DFT results

Ta3W (Immm), dilute Sn solute / DFT (r2SCAN) / enthalpy of solution of Sn substituting for W: 0.17 eV / solution energy of Sn on the W site at saturation: 0.79 eV / Sn_W defect relaxation volume ΔV_rel: 5.0 Å3